According to a test of r²SCAN+U's magnetic order (no splitting calculated), Cu₃MgO₄ [Pmm2] (remark: not an altermagnet) has an average altermagnetic splitting ⟨ΔE⟩ from HSE06 of 0.000 eV. At the a test of r²SCAN's magnetic order (no splitting calculated) level, CuHg(SeO3)2 [P21/c] shows an average altermagnetic splitting ⟨ΔE⟩ from HSE06 of 0.000 eV.